Rb2KSbBr6 (space group P2_1/c, #14) was studied in r²SCAN+rVV10, where its energy above hull equals 16 meV/atom, its cohesive energy equals 2.91 eV/atom, its density equals 3.69 g/cm³ and its formation energy with spin-orbit coupling equals -1.477 eV/atom.